Computed values

| Formula | Symmetry | Functional | Result |
|---|---|---|---|
| GeAsSe | Pnna | PBE+D3(BJ) | cell volume V (Z = 8) 598.2 Å³ |
| W₇Hf | Im3̄m | DFT (r2SCAN) | cell volume V (16 atoms) 261.1 Å³ |
| Al₅HfTaTi | P4/mmm | PET-OMat-S (machine-learned potential) | cell volume V (Z = 1) 135.3 Å³; volume per atom 16.91 Å³ |
| SnSiO4 | Cmmm | PET-OMat-S+D3(BJ) (machine-learned potential) | cell volume V 120.6 Å³; number of atoms in the cell 12 |
| Cu5ZnP2BiAs | Amm2 | DFT (PBEsol) | cell volume V 313.9 Å³; number of atoms in the cell 20 |
| C₄H₆N₆Se₃ | C2/c | rVV10 | cell volume V (Z = 4) 948.7 Å³ |
| Hf2ZrB2C2 | R3m | DFT (r2SCAN) | cell volume V (hexagonal axes) 243.0 Å³; number of atoms in the cell 21 |
| HfCu₃O₅ | Cm | DFT (r2SCAN) | cell volume V (Z = 4) 410.8 Å³; volume per atom 11.41 Å³ |